MnIrZrMg in F-43m, cubic by r²SCAN -> net spin moment 1.00 μB per atom
C12H12Cl4CuN2 in P-1, triclinic by optB88-vdW -> net spin moment 0.03 μB per atom
Sr3WTe5 in I-4 by r²SCAN -> net spin moment 0.00 μB per atom
PtGdPO in P4/nmm, tetragonal by GGA-PBEsol -> net spin moment 1.73 μB per atom
OsLi3O4 in C2/m, monoclinic, (010)-oriented surface, thickness t = 5.8 Å by HSE (remark: not the ground state) -> net spin moment 0.12 μB per atom
Bi4InCuBa4 in Amm2, orthorhombic by r²SCAN -> net spin moment 0.00 μB per atom
In2Sc4O9 in P-3c1, trigonal by r²SCAN -> net spin moment 0.00 μB per atom
corundum-type V2O3 by BLYP (remark: in its own antiferromagnetic order) -> net spin moment 0.00 μB per atom
WVTi in P3m1, trigonal by r²SCAN -> net spin moment 0.00 μB per atom
CaSc2MoO6 in P1 by r²SCAN+U -> net spin moment 0.00 μB per atom
Al2AuIr2FeTi2 in P-4m2, tetragonal by r²SCAN -> net spin moment 0.00 μB per atom
FeBi2TiO6 in R-3, rhombohedral, (0001)-plane biaxial strain: -3% by GGA-PBEsol -> net spin moment 0.40 μB per atom
CuTl2F4 in I4/mmm, tetragonal by r²SCAN -> net spin moment 0.00 μB per atom
CoPtAgAl3 in I4/mmm, on the lattice of CoNiAgAl3 by HSE -> net spin moment 0.22 μB per atom
Al3CuCo3Ru in P4mm, tetragonal by r²SCAN -> net spin moment 0.54 μB per atom
UFrCl5 in C2/m, monoclinic by r²SCAN+U -> net spin moment 0.00 μB per atom
PuMnTlCl6 in P-31c, trigonal by r²SCAN+U -> net spin moment 0.00 μB per atom
IrCoV6 in Pm-3, cubic by r²SCAN -> net spin moment 0.00 μB per atom
Ti4Mn3Rh in Pmmm by r²SCAN -> net spin moment 0.19 μB per atom
V2MgCuO6 in P2_1/c, monoclinic by r²SCAN+U (remark: the magnetic order is undecided) -> net spin moment 0.10 μB per atom
Mn2Au7 in P-31m, trigonal by GGA-PBEsol (remark: not the ground state) -> net spin moment 0.91 μB per atom
VSn3S7Te in P3m1, trigonal by BEEF-vdW (remark: doubtful: it relaxed to a cell whose proportions differ from the given one's by over 8%) -> net spin moment 0.10 μB per atom
Bi3RhCa3 in P2_1/m, monoclinic by r²SCAN+rVV10 -> net spin moment 0.00 μB per atom
CsCl-type CdCa by r²SCAN -> net spin moment 0.00 μB per atom